Simulation summary

Crystal; Symmetry; Theory; Absorption cross section per particle volume (C_abs/V) for a small sphere immersed in water, 400 to 700 nm [μm²/μm³]; Absorption cross section per particle volume (C_abs/V) for a small sphere immersed in water, 700 to 1350 nm [μm²/μm³]
Zr8C3N3S2; P-3m1; r2SCAN; 24; 4.4